- Ti₄Co₂Ga₅ (space group No. 10): r²SCAN plasma frequency 2.64 eV, rms Fermi velocity 3.28 ×10⁵ m/s, resistivity times mean free path 24.6 ×10⁻¹⁶ Ω m², lowest plasma frequency 1.66 eV, highest plasma frequency 3.57 eV, resistivity times mean free path along best axis 14.5 ×10⁻¹⁶ Ω m²
- Ba₂Pd₃Zn₅ (space group No. 72): r²SCAN plasma frequency 3.64 eV, rms Fermi velocity 5.21 ×10⁵ m/s, resistivity times mean free path 21.0 ×10⁻¹⁶ Ω m², lowest plasma frequency 3.37 eV, highest plasma frequency 3.88 eV, resistivity times mean free path along best axis 19.6 ×10⁻¹⁶ Ω m²